KTe (Cmcm) was studied in r2SCAN+rVV10, from the optical spectrum, where its plasma energy of the free electrons equals 2.51 eV. Within r2SCAN+rVV10, from the optical spectrum, tetragonal NbSr$_{2}$O$_{4}$ (I4/mmm, no. 139) is found to have a plasma energy of the free electrons of 3.00 eV. tetragonal HfGeSe (P4/nmm, no. 129) (wavelength: 633, thickness: 10) was studied in r2SCAN, from the optical spectrum, where its plasma energy of the free electrons equals 2.74 eV. monoclinic silver monoxide (C2/c, no. 15) was studied in r2SCAN+rVV10, from the optical spectrum, where its plasma energy of the free electrons equals 3.52 eV. Within r2SCAN+rVV10, from the optical spectrum, rhombohedral AcBaTe$_{2}$ (R-3m, no. 166) is found to have a plasma energy of the free electrons of 3.78 eV. Within r2SCAN+D4, from the optical spectrum, orthorhombic ZrCl$_{2}$F (Cmcm, no. 63) is found to have a plasma energy of the free electrons of 2.52 eV. Within r2SCAN, from the optical spectrum, tetragonal InHgMg (I4mm, no. 107) is found to have a plasma energy of the free electrons of 7.50 eV. orthorhombic NiSc$_{3}$C$_{4}$ (Immm, no. 71) was studied in r2SCAN, from the optical spectrum, where its plasma energy of the free electrons equals 2.65 eV. tetragonal ZnY$_{2}$O$_{2}$ (I4/mmm, no. 139) was studied in r2SCAN, from the optical spectrum, where its plasma energy of the free electrons equals 4.56 eV. Within r2SCAN, from the optical spectrum, trigonal Ga$_{3}$Mg$_{5}$ (P-31m, no. 162) is found to have a plasma energy of the free electrons of 5.97 eV. Within r2SCAN+rVV10, from the optical spectrum, hexagonal NbCsPo$_{3}$ (P6$_{3}$/mmc, no. 194) is found to have a plasma energy of the free electrons of 1.53 eV. monoclinic YCCl (C2/m, no. 12) was studied in r2SCAN+rVV10, from the optical spectrum, where its plasma energy of the free electrons equals 3.92 eV. monoclinic Hf$_{2}$CaS$_{4}$ (P2/m, no. 10) (wavelength: 633, thickness: 10) was studied in PBEsol, from the optical spectrum, where its plasma energy of the free electrons equals 4.27 eV. orthorhombic Ga$_{3}$PdMg$_{2}$ (Cmcm, no. 63) was studied in r2SCAN, from the optical spectrum, where its plasma energy of the free electrons equals 5.56 eV. Within r2SCAN, from the optical spectrum, rhombohedral NbSn$_{2}$S$_{2}$ (R3m, no. 160) (wavelength: 633, thickness: 10) is found to have a plasma energy of the free electrons of 5.54 eV. Within r2SCAN, from the optical spectrum, ScNi2Ga (Fm-3m) is found to have a plasma energy of the free electrons of 5.38 eV. orthorhombic NiBaNaGe (Cmcm, no. 63) was studied in r2SCAN, from the optical spectrum, where its plasma energy of the free electrons equals 2.66 eV. Within r2SCAN+rVV10, from the optical spectrum, tetragonal Hg$_{2}$BaNa$_{5}$ (P4/mmm, no. 123) is found to have a plasma energy of the free electrons of 4.09 eV. Within r2SCAN, from the optical spectrum, tetragonal AgBa$_{2}$LiPo$_{4}$ (P-4m2, no. 115) is found to have a plasma energy of the free electrons of 4.24 eV. Within r2SCAN, from the optical spectrum, orthorhombic Cd$_{2}$Pd (Pnma, no. 62) is found to have a plasma energy of the free electrons of 6.52 eV. orthorhombic Pt$_{2}$KB$_{2}$ (Cmcm, no. 63) was studied in r2SCAN, from the optical spectrum, where its plasma energy of the free electrons equals 3.45 eV. cubic VFe$_{2}$Si (Fm-3m, no. 225) was studied in r2SCAN, from the optical spectrum, where its plasma energy of the free electrons equals 3.83 eV. Within r2SCAN, from the optical spectrum, orthorhombic Hg$_{2}$Rb (Imma, no. 74) is found to have a plasma energy of the free electrons of 3.66 eV. Within r2SCAN+rVV10, from the optical spectrum, tetragonal Tl$_{2}$BaSe (P4/mmm, no. 123) is found to have a plasma energy of the free electrons of 4.44 eV.